Simulation summary

r2SCAN+rVV10 predicts that orthorhombic BaAuP (barium gold phosphide) [Cmcm, #63] has a reflectance (450 nm) of 38 %, a reflectance (550 nm) of 35 %, a reflectance (633 nm) of 36 % and a reflectance (650 nm) of 35 %.